Calculated properties

orthorhombic perovskite GaYO3(001) surface (10.5 Å slab) was studied in r²SCAN+D3(BJ), where its surface electron affinity equals 3.0 eV.
Within r²SCAN+rVV10, Zn3Hg2S5(100) surface in Imm2, No. 44 (5.9 Å slab) is found to have a surface electron affinity of 4.1 eV.
GaLiBr4(13-3) surface in P2_1/c, No. 14 (terminated by 0.5 Br (out of GaLiBr4), with a half-occupied layer of GaLiBr4, LiGaBr3.5 (out of GaLiBr4) and GaLiBr4 beneath, from the bulk band edges) was studied in HSE06, where its surface electron affinity equals 3.2 eV.
Within HSE06, C5H4N2O5Pb(001) surface in P2_1/c, No. 14 (terminated by H (out of PbH2O), with H (out of PbH2O), O (out of CO2N), H (out of CHON), CON (out of CHON), C3O, CON (out of CO2N), H, PbHO (out of PbH2O), PbHO (out of PbH2O) and H beneath, from the bulk band edges) is found to have a surface electron affinity of 2.5 eV.
Within r²SCAN, LaC6N9(001) surface in Cmcm, No. 63 (N-terminated, with 2 C beneath, from the bulk band edges) is found to have a surface electron affinity of 3.2 eV.
Within r²SCAN, LaOBr(001) surface in P4/nmm, No. 129 (Br-terminated, with La beneath, from the bulk band edges) is found to have a surface electron affinity of 3.0 eV.
Within HISS, the (100) surface of In5P2As3 in I-4m2 (8.5 Å film) is found to have a surface electron affinity of 3.7 eV.
Within HSE06+D3(BJ), a sheet of ZrTeHI in R3m (2 layers) (remark: doubtful) is found to have a surface electron affinity of 2.5 eV.
Within r²SCAN, TiCu4Te4(001) surface in I-42m, No. 121 (Cu-terminated, with 2 Te beneath, from the bulk band edges) is found to have a surface electron affinity of 3.2 eV.
PdBaNaH3(10-10) surface in P6_3/mmc, No. 194 (terminated by a half-occupied layer of Na, with 2 H beneath, from the bulk band edges) was studied in HSE06, where its surface electron affinity equals 0.9 eV.
Within r²SCAN, GaInYN3(001) surface in P2_1, No. 4 (10.6 Å slab) is found to have a surface electron affinity of 2.2 eV.
Within PBEsol+D3, BaLi2As2(100) surface in I4/mmm, No. 139 (13.5 Å slab) is found to have a surface electron affinity of 2.6 eV.